DFT results

As(0001) (R-3m) on a Ta2O5(110) (C2/c) substrate / r2SCAN+rVV10 (remark: this method failed a lab check: work of separation) / work of separation W_sep: 0.52 J/m2
Ag2GeTe3 (Cc, #9) / r2SCAN + SOC (remark: The undoped crystal's own electrons and holes change the coefficient by 10 μV/K or more up to 10¹⁹ per cm³ at 300 K, up to 10¹⁹ at 600 K and up to 10²⁰ at 900 K, and the second set's often at heavier doping and lower temperature too. Those values, of which some even have their sign reversed, hang on the gap, and on giving electrons and holes the same relaxation time. r2SCAN usually makes a gap too narrow. HSE06 gives these bands a gap of 0.27 eV) / undoped Seebeck coefficient α at room temperature (scattering rate ∝ DOS): -115 μV K⁻¹ / undoped Seebeck coefficient α at 600 K (scattering rate ∝ DOS): -68 μV K⁻¹ / undoped Seebeck coefficient α at 900 K (scattering rate ∝ DOS): -47 μV K⁻¹